formula & space group & theory & result \\
\hline
InGaAlP$_{3}$ & P3m1 & PET-OMat-S (machine-learned potential) & volume of the unit cell 135.9 Å³; number of formula units Z 1; volume per atom 22.64 Å³ \\
In4CN2O & I-42m & DFT (r2SCAN) & volume of the unit cell (Z = 2) 257.0 Å³ \\
Ga$_{2}$AlAs$_{3}$ & Pmm2 & PET-OMAD-S (machine-learned potential) & volume of the conventional unit cell (12 atoms) 273.6 Å³ \\
MnNi$_{3}$Ga & C2/c & DFT (r2SCAN) & conventional cell volume (Z = 4) 232.2 Å³; volume per atom 11.61 Å³ \\
WHfTiO$_{6}$ & P1 & DFT-PBEsol & conventional cell volume (Z = 1) 189.9 Å³; volume per atom 21.10 Å³ \\
Pd2Ni3 & Pm & DFT (r2SCAN) & cell volume 125.6 Å³; number of formula units Z 2 \\
Ca$_{4}$NPSe & Cmcm & MACE-MPA-0 (machine-learned potential) & unit-cell volume (Z = 4) 641.5 Å³ \\
RbGd$_{2}$AsS$_{2}$ & P$\bar{3}$m1 & DFT-PBE & unit-cell volume 165.3 Å³; number of formula units Z 1 \\
ilmenite-type ZnTiO3 & R-3 & WC & cell volume V (hexagonal axes, 30 atoms) 308.3 Å³; volume per atom 10.28 Å³ \\
nitratine (NaNO3) & R-3c & DFT (r2SCAN) & cell volume (hexagonal axes) 365.4 Å³; number of formula units Z 6 \\
BaBrI & F-43m & PBE+D3 & unit-cell volume (Z = 4) 518.9 Å³; volume per atom 43.24 Å³ \\
SrPtZn2 & R3m & r²SCAN+SOC & cell volume V (hexagonal axes) 269.4 Å³; number of atoms in the cell 12 \\
Mo2NbW5 & Cmmm & hybrid DFT (HSE06) & volume of the conventional unit cell 509.8 Å³; number of atoms in the cell 32; volume per atom 15.93 Å³ \\
HfGe$_{2}$ & P6/mmm & DFT-PBEsol & unit-cell volume (3 atoms) 55.14 Å³ \\
RbZn$_{2}$BO$_{3}$H$_{2}$ & R32 & SCAN & unit cell volume (hexagonal axes) 374.5 Å³; number of atoms in the cell 27; volume per atom 13.87 Å³ \\
BiIn$_{2}$SbTe$_{6}$ & Pm & rVV10 & volume of the unit cell 339.0 Å³; number of atoms in the cell 10; volume per atom 33.90 Å³ \\